Simulation summary

## cubic GaAs(110) deposited on monoclinic AlGa3N4(010) [wurtzite (11-20)]
r²SCAN+rVV10 results
work of separation W_sep: 1.09 J/m2
closest atomic contact across the interface: 1.93 Å
interface dipole: 0.000818 eV

## tetragonal ZnP2(001) deposited on cubic PbSe(100)
r²SCAN+rVV10 results
work of separation W_sep: 0.543 J/m2
closest atomic contact across the interface: 2.43 Å
interface dipole: 0.543 eV

## I-42m Cu2CdSnS4(001) on Pnma CaZrO3(010)
r²SCAN+rVV10 results
work of separation W_sep: 0.855 J/m2
closest atomic contact across the interface: 1.95 Å
interface dipole: 0.211 eV

## cubic RbAu(110) deposited on tetragonal CuInSe2(110)
r²SCAN+rVV10 results
work of separation W_sep: 0.762 J/m2
closest atomic contact across the interface: 2.79 Å
interface dipole: -2.34 eV

## orthorhombic NiSi(011) deposited on rhombohedral Bi(01-12)
r²SCAN+rVV10 results
work of separation W_sep: 1.32 J/m2
closest atomic contact across the interface: 2.65 Å
work function difference (NiSi minus Bi): 0.762 eV

## fcc Pd(111) deposited on δ-Ni2Si(001)
r²SCAN+rVV10 results
work of separation W_sep: 4.50 J/m2
closest atomic contact across the interface: 2.28 Å
work function difference (Pd minus Ni2Si): 0.281 eV

## TiO2(100) (P42/mnm) deposited on orthorhombic Sr3P4(010)
r²SCAN+rVV10 results
work of separation W_sep: 0.777 J/m2
closest atomic contact across the interface: 2.38 Å
interface dipole: 2.29 eV

## tetragonal BaWO4(001) deposited on cubic AlP(110)
r²SCAN+rVV10 results
work of separation W_sep: 0.80 J/m2
closest atomic contact across the interface: 1.83 Å
interface dipole: -1.95 eV